Cs2MgGeBr6 (P63mc, #186)
functional: r2SCAN+rVV10
unit-cell volume (Z = 2): 658.8 Å³

ZrSnSSe3 (P3m1, #156)
functional: PBE+D3(BJ)
volume of the conventional unit cell (6 atoms): 146.6 Å³

AgAlSe2 (R-3m, #166)
functional: DFT-r2SCAN
unit-cell volume (hexagonal axes, Z = 3): 278.2 Å³

Re3CN (P-3m1, #164)
functional: DFT-r2SCAN
unit-cell volume: 111.8 Å³
number of atoms in the cell: 10

Rb2HfF6 (I4/m, #87)
functional: DFT-HSE06
volume of the unit cell (18 atoms): 422.8 Å³

Ni2RhZn (I4/mmm)
functional: DFT-r2SCAN
volume of the conventional unit cell: 95.92 Å³
number of formula units Z: 2

W4NiRhAl6 (P-3m1, #164)
functional: DFT-PBEsol
unit cell volume (Z = 1): 166.4 Å³

Hf4CB3 (P4/mmm, #123)
functional: DFT-PBEsol
volume of the conventional unit cell (8 atoms): 106.3 Å³
volume per atom: 13.29 Å³

SrScCoRuAg (Cmcm, #63)
functional: DFT-r2SCAN
volume of the unit cell (Z = 8): 826.0 Å³

ZrCoGa2 (Cmcm)
functional: DFT-r2SCAN
unit cell volume: 242.9 Å³
number of formula units Z: 4

Ba4SiP4 (P-43n, #218)
functional: r2SCAN+rVV10
volume of the conventional unit cell: 2208 Å³
number of formula units Z: 8

Cd(OCN)2 (P-3m1, #164)
functional: rev-vdW-DF2
cell volume V (7 atoms): 105.3 Å³
volume per atom: 15.04 Å³

VNiAu (Imm2, #44)
functional: DFT-PBE
unit cell volume: 83.11 Å³
number of atoms in the cell: 6
volume per atom: 13.85 Å³

V4SnTe8 (F-43m)
functional: DFT-r2SCAN
remark: doubtful
cell volume (Z = 4): 1472 Å³

K3AgCr2O8 (P-3m1, #164)
functional: PET-OMat-S (machine-learned potential)
cell volume: 234.3 Å³
number of atoms in the cell: 14

LaScO3 (P3m1, #156)
functional: DFT (LDA)
cell volume (5 atoms): 65.75 Å³
volume per atom: 13.15 Å³